Simulation summary

At the the Bethe-Salpeter equation (on r²SCAN's bands) level, MgInBr3 [R-3] shows a binding energy of the lowest singlet exciton by the Bethe-Salpeter equation of 0.628 eV, a height of the first bright exciton above the lowest singlet of 0.000 meV, a total oscillator strength of the first bright exciton of 3.71 per nm³, a best-polarised oscillator strength of the first bright exciton of 5.6 per nm³ and a height of the lowest singlet exciton above the lowest triplet of 643.6 meV. At the r2SCAN meta-GGA level, ScNi4Si4 [P4/mmm] shows a density of 4.87 g/cm³, a cohesive energy of 5.05 eV/atom and a states at Fermi level of 0.60 per eV per atom.